Simulation summary

crystal; symmetry; functional; phonon entropy Sph(50 K) [J/(mol K)]; phonon entropy Sph(100 K) [J/(mol K)]; phonon entropy Sph(200 K) [J/(mol K)]; phonon entropy Sph(298 K) [J/(mol K)]; phonon entropy Sph(600 K) [J/(mol K)]; phonon entropy Sph(1000 K) [J/(mol K)]
VCr2C; Cmcm; r²SCAN; 1.6; 12.4; 44.8; 73.6; 135.2; 184.4
RhNaRb2H6; P-3m1; r²SCAN; 38; 87; 154; 204; 320; 426
InMgCuTe3; Cm; r²SCAN+rVV10; 47.4; 108.0; 195.0; 250.8; 353.4; 429.0
NiZnAgF6; C2/c; r²SCAN+U; 18.9; 64.8; 157.5; 230.4; 375.3; 487.8
SnBaO2; P21/c; r²SCAN; 18.8; 48.8; 95.6; 128.8; 193.6; 243.6
WLu6O12; R-3; r²SCAN; 38; 122; 285; 420; 709; 940
manganese(II) metaphosphate (MnP2O6); C2/c; r²SCAN+U; 9.9; 36.0; 92.7; 143.1; 261.0; 364.5
Bi2Se2S; R-3m; r²SCAN+rVV10; 39.5; 95.0; 170.0; 217.5; 303.5; 366.5
layered MnLi2O3; C2/m; r²SCAN+U; 1.2; 9.6; 43.2; 79.8; 166.8; 238.8
GaTa2C MAX phase; P63/mmc; r²SCAN; 9.2; 35.2; 78.4; 109.6; 172.4; 221.6
RhGaCuO4; P4122; r²SCAN; 8.4; 31.5; 83.3; 130.9; 235.2; 320.6
LaSrAsSe; R3m; r²SCAN+rVV10; 19.6; 61.6; 121.6; 159.6; 228.0; 278.8
Na2ZnSiO4; Pc; r²SCAN; 10.4; 40.8; 104.8; 158.4; 274.4; 370.4
Mo3BaSe3; P63/m; r²SCAN; 27.3; 85.4; 179.9; 243.6; 361.9; 450.1
VTiO3; R-3; r²SCAN+U; 2.0; 12.5; 47.0; 80.0; 154.5; 215.0
Zn2SeS; R3m; r²SCAN; 14.8; 44.4; 95.2; 130.8; 197.6; 248.0